Calculated properties

crystal	space group	system	functional	remark	result	lab value
Cs₂K₂HgAs₂	R3̄m	neutral Cs-site vacancy (VCs), 28-atom cell	DD-r2SCANH	doubtful: the k-mesh, or the interpolation on it, may be too coarse	calculated width of the largest electronic gap close to E_F 1.061 eV	-
monticellite (calcium magnesium orthosilicate)	Pnma	on the r2SCAN structure	AFQMC, under hydrostatic pressure	in a supercell of 28 atoms, carried to the infinite crystal by the RPA	bulk modulus K 111 GPa	bulk modulus = 113 GPa (monticellite, 300 K)